Formula, Space group, System, Method, Result
BaV2(P2O7)2, P-1, "neutral Ba vacancy, Ba-rich", r2SCAN+U, change in total magnetic moment -2 μB
Sc3Mo3Ru10B4, Amm2, -, r²SCAN, D(E_F) 0.30 per eV per atom